{"compound": "nickel palladium phosphide (Ni₈PdP₂)", "space_group": "P1̄", "method": "r²SCAN", "L*": 80, "CIE 1976 a* coordinate": 0.00, "CIELAB b* (+ yellow, − blue)": 7, "C* value in CIELAB color space": 7}
{"compound": "strontium palladium phosphide (Sr₂Pd₆P₃)", "space_group": "P6̄2m", "method": "r²SCAN", "ρ × λ (worst axis) [×10⁻¹⁶ Ω m²]": 41.3}
{"compound": "MoPt12Cu3", "space_group": "P4/mmm", "method": "r²SCAN", "4d-projected local density of states at the Fermi level per eV per molybdenum atom": 1.28, "5d-projected local density of states at the Fermi level per eV per platinum atom": 0.80, "3d-projected local density of states at the Fermi level per eV per copper atom": 0.28}
{"compound": "rubidium strontium neptunium bromide (RbSrNpBr₆)", "space_group": "P3̄1c", "method": "r2SCAN+U", "V/N [A^3/atom]": 42.2}
{"compound": "nickel palladium oxide (NiPdO₃)", "space_group": "R3̄", "system": "300 K", "method": "r2SCAN+U", "lattice thermal conductivity [W/m·K]": 25, "phonon thermal conductivity of the isotopically pure crystal [W/m·K]": 26, "lattice thermal conductivity κL for 100 nm grains [W/m·K]": 12, "lattice component of thermal diffusivity [mm²/s]": 8.5, "CV [MJ/(m³ K)]": 2.98, "heat-capacity-weighted relative anharmonic linewidth (% of phonon frequency)": 0.80}
{"compound": "Fe2Sn", "space_group": "P-3m1", "method": "r²SCAN", "speed of sound (longitudinal, polycrystalline) [km s⁻¹]": 4.495, "vt (polycrystal) [km s⁻¹]": 2.184, "Debye temperature (elastic) [K]": 296.2}
{"compound": "quartz (SiO₂)", "space_group": "P3₂21", "system": "Zr(Si)-Al(Si) pair", "method": "r²SCAN", "binding energy of the complex for Al(Si)[0] + Zr(Si)[0] -> (Al(Si)–Zr(Si))[0] (energy cost of separating the pair) [eV]": -0.04, "binding energy of the complex for Al(Si)[−1] + Zr(Si)[0] -> (Al(Si)–Zr(Si))[−1] (energy cost of separating the pair) [eV]": -0.13}
{"compound": "UPtP2", "space_group": "P4/nmm", "method": "PBEsol+SOC", "magnetization M [μ_B/atom]": 0.10}
{"compound": "LuNaPo₂", "space_group": "R3̄m", "system": "ε_[112̄0] = +2.4%, uniaxial", "method": "PBEsol", "remark": "doubtful", "εs": 18.5}
{"compound": "YAgSn", "space_group": "P63mc", "system": "neutral Sn vacancy", "method": "r2SCAN+rVV10", "change in total cell magnetization due to one vacancy [Bohr magnetons]": 0.00}
{"compound": "KPb₂C₂O₆F", "space_group": "P6₃/mmc", "method": "r2SCAN shifted to the HSE06 gap with spin–orbit coupling", "E_onset (direct absorption, α = 1/μm) [eV]": 4.78, "calculated absorption edge offset above Eg [eV]": 0.65, "E_onset (direct absorption, α = 10/μm) [eV]": 4.90, "α at 589 nm (direct transitions only) [per μm]": 0.00, "photovoltaic efficiency limit of a 0.5 μm film from direct optical transitions [%]": 0.0}
{"compound": "magnesium molybdenum oxide (Mg₂Mo₃O₈)", "space_group": "P6₃mc", "system": "Hᵢ", "method": "r2SCAN with HSE06 band edges", "E(+1/0) - E_VBM [eV]": 1.73, "E_CBM - E(+1/0) [eV]": 1.25, "E(0/−1) - E_VBM [eV]": 2.64, "E_CBM - E(0/−1) [eV]": 0.35}